Computed values

| Formula | Symmetry | Theory | Result |
|---|---|---|---|
| Sr2IrNbO6 | C2/m | r²SCAN + spin-orbit coupling | spin-splitting energy ΔE (VB) 0.00 meV; linear-in-k valence-band spin-splitting parameter 0.00 eV Å; conduction-band spin splitting Δc 0.00 meV; conduction-band spin-splitting coefficient α 0.00 eV Å |
| C₁₁H₉N₃ | No. 2 | r²SCAN + spin-orbit coupling | spin-splitting energy ΔE (VB) 0.00 meV; linear-in-k valence-band spin-splitting parameter 0.00 eV Å; conduction-band spin splitting Δc 0.00 meV; conduction-band spin-splitting coefficient α 0.00 eV Å |
| KNa2Tl3Br6 | C2/m | r²SCAN + spin-orbit coupling | spin-splitting energy ΔE (VB) 0.00 meV; linear-in-k valence-band spin-splitting parameter 0.00 eV Å; conduction-band spin splitting Δc 0.00 meV; conduction-band spin-splitting coefficient α 0.00 eV Å |
| NbInB₂O₆ | No. 31 | r²SCAN + spin-orbit coupling | spin-splitting energy ΔE (VB) 0.00 meV; conduction-band spin splitting Δc 0.00 meV |
| C22H26Cd2N8O18 | P-1 | r²SCAN + spin-orbit coupling | spin-splitting energy ΔE (VB) 0.00 meV; linear-in-k valence-band spin-splitting parameter 0.00 eV Å; conduction-band spin splitting Δc 0.00 meV; conduction-band spin-splitting coefficient α 0.00 eV Å |
| ZnMgLa₂Te₅ | No. 36 | r²SCAN + spin-orbit coupling | spin-splitting energy ΔE (VB) 0.00 meV; linear-in-k valence-band spin-splitting parameter 0.09 eV Å; conduction-band spin splitting Δc 0.00 meV |
| RbInSnBr6 | P312 | r²SCAN + spin-orbit coupling | spin-splitting energy ΔE (VB) 49 meV; conduction-band spin splitting Δc 0.00 meV |
| Bi₄Al₂Ba₃ | No. 15 | r²SCAN + spin-orbit coupling | spin-splitting energy ΔE (VB) 0.00 meV; linear-in-k valence-band spin-splitting parameter 0.00 eV Å; conduction-band spin splitting Δc 0.00 meV; conduction-band spin-splitting coefficient α 0.00 eV Å |
| Ba2ScAlS5 | Cmc21 | r²SCAN + spin-orbit coupling | spin-splitting energy ΔE (VB) 0.00 meV; conduction-band spin splitting Δc 0.00 meV |
| C16H8F4N2 | C2/c | r²SCAN + spin-orbit coupling | spin-splitting energy ΔE (VB) 0.00 meV; linear-in-k valence-band spin-splitting parameter 0.00 eV Å; conduction-band spin splitting Δc 0.00 meV; conduction-band spin-splitting coefficient α 0.00 eV Å |
| LiAg4Cl5 | P3m1 | r²SCAN + spin-orbit coupling | spin-splitting energy ΔE (VB) 21 meV; linear-in-k valence-band spin-splitting parameter 0.26 eV Å; conduction-band spin splitting Δc 0.00 meV |
| Sr2GaTaO6 | I4/m | r²SCAN + spin-orbit coupling | spin-splitting energy ΔE (VB) 0.00 meV; linear-in-k valence-band spin-splitting parameter 0.00 eV Å; ΔSO (conduction band) 0.36 eV; conduction-band spin splitting Δc 0.00 meV; conduction-band spin-splitting coefficient α 0.00 eV Å |
| MgTlSbS₃ | No. 11 | r²SCAN + spin-orbit coupling | spin-splitting energy ΔE (VB) 0.00 meV; linear-in-k valence-band spin-splitting parameter 0.00 eV Å; conduction-band spin splitting Δc 0.00 meV; conduction-band spin-splitting coefficient α 0.00 eV Å |
| MoSr₃N₄ | No. 61 | r²SCAN + spin-orbit coupling | spin-splitting energy ΔE (VB) 0.00 meV; linear-in-k valence-band spin-splitting parameter 0.00 eV Å; conduction-band spin splitting Δc 0.00 meV; conduction-band spin-splitting coefficient α 0.00 eV Å |
| LuKCs₂Sb₂ | No. 72 | r²SCAN + spin-orbit coupling | spin-splitting energy ΔE (VB) 0.00 meV; linear-in-k valence-band spin-splitting parameter 0.00 eV Å; conduction-band spin splitting Δc 0.00 meV; conduction-band spin-splitting coefficient α 0.00 eV Å |
| Pa₂PbO₇ | No. 166 | r²SCAN + spin-orbit coupling | spin-splitting energy ΔE (VB) 0.00 meV; linear-in-k valence-band spin-splitting parameter 0.00 eV Å; conduction-band spin splitting Δc 0.00 meV; conduction-band spin-splitting coefficient α 0.00 eV Å |
| Te (tellurium) | No. 148 | r²SCAN + spin-orbit coupling | spin-splitting energy ΔE (VB) 0.00 meV; linear-in-k valence-band spin-splitting parameter 0.00 eV Å; conduction-band spin splitting Δc 0.00 meV; conduction-band spin-splitting coefficient α 0.00 eV Å |
| BeSeO₃·H₂O | No. 19 | r²SCAN + spin-orbit coupling | spin-splitting energy ΔE (VB) 0.00 meV; conduction-band spin splitting Δc 6 meV; conduction-band spin-splitting coefficient α 0.07 eV Å |
| InBa₂SbTe₅ | No. 36 | r²SCAN + spin-orbit coupling | spin-splitting energy ΔE (VB) 58 meV; conduction-band spin splitting Δc 20 meV; conduction-band spin-splitting coefficient α 0.71 eV Å |
| tetragonal potassium azide | No. 140 | r²SCAN + spin-orbit coupling | spin-splitting energy ΔE (VB) 0.00 meV; linear-in-k valence-band spin-splitting parameter 0.00 eV Å; conduction-band spin splitting Δc 0.00 meV; conduction-band spin-splitting coefficient α 0.00 eV Å |
| BiLaBa₂O₆ | No. 12 | r²SCAN + spin-orbit coupling | spin-splitting energy ΔE (VB) 0.00 meV; linear-in-k valence-band spin-splitting parameter 0.00 eV Å; conduction-band spin splitting Δc 0.00 meV; conduction-band spin-splitting coefficient α 0.00 eV Å |
| CdK₂Si | No. 63 | r²SCAN + spin-orbit coupling | spin-splitting energy ΔE (VB) 0.00 meV; linear-in-k valence-band spin-splitting parameter 0.00 eV Å; conduction-band spin splitting Δc 0.00 meV; conduction-band spin-splitting coefficient α 0.00 eV Å |
| Ga₂TlCsBr₈ | No. 148 | r²SCAN + spin-orbit coupling | spin-splitting energy ΔE (VB) 0.00 meV; linear-in-k valence-band spin-splitting parameter 0.00 eV Å; conduction-band spin splitting Δc 0.00 meV; conduction-band spin-splitting coefficient α 0.00 eV Å |
| InCdBr₃ | No. 62 | r²SCAN + spin-orbit coupling | spin-splitting energy ΔE (VB) 0.00 meV; linear-in-k valence-band spin-splitting parameter 0.00 eV Å; conduction-band spin splitting Δc 0.00 meV; conduction-band spin-splitting coefficient α 0.00 eV Å |
| K₂S₂ (dipotassium disulfide) | No. 194 | r²SCAN + spin-orbit coupling | spin-splitting energy ΔE (VB) 0.00 meV; linear-in-k valence-band spin-splitting parameter 0.00 eV Å; conduction-band spin splitting Δc 0.00 meV; conduction-band spin-splitting coefficient α 0.00 eV Å |
| LuKCs₂F₆ | No. 87 | r²SCAN + spin-orbit coupling | spin-splitting energy ΔE (VB) 0.00 meV; linear-in-k valence-band spin-splitting parameter 0.00 eV Å; conduction-band spin splitting Δc 0.00 meV; conduction-band spin-splitting coefficient α 0.00 eV Å |
| TaY₃O₇ | No. 1 | r²SCAN + spin-orbit coupling | spin-splitting energy ΔE (VB) 8 meV; linear-in-k valence-band spin-splitting parameter 0.09 eV Å; conduction-band spin splitting Δc 120 meV |
| Sn₂Ni₂TiHf | No. 6 | r²SCAN + spin-orbit coupling | spin-splitting energy ΔE (VB) 0.00 meV; conduction-band spin splitting Δc 0.00 meV; conduction-band spin-splitting coefficient α 0.08 eV Å |
| K₃Rb₅H₈ | No. 166 | r²SCAN + spin-orbit coupling | spin-splitting energy ΔE (VB) 0.00 meV; linear-in-k valence-band spin-splitting parameter 0.00 eV Å; conduction-band spin splitting Δc 0.00 meV; conduction-band spin-splitting coefficient α 0.00 eV Å |
| Nb3Sb(PO4)6 | R3 | r²SCAN + spin-orbit coupling | spin-splitting energy ΔE (VB) 0.00 meV; conduction-band spin splitting Δc 0.00 meV |
| Na2HgS2 | Pbca | r²SCAN + spin-orbit coupling | spin-splitting energy ΔE (VB) 0.00 meV; linear-in-k valence-band spin-splitting parameter 0.00 eV Å; conduction-band spin splitting Δc 0.00 meV; conduction-band spin-splitting coefficient α 0.00 eV Å |
| CaV2TeO8 | C2/m | r²SCAN + spin-orbit coupling | spin-splitting energy ΔE (VB) 0.00 meV; linear-in-k valence-band spin-splitting parameter 0.00 eV Å; conduction-band spin splitting Δc 0.00 meV; conduction-band spin-splitting coefficient α 0.00 eV Å |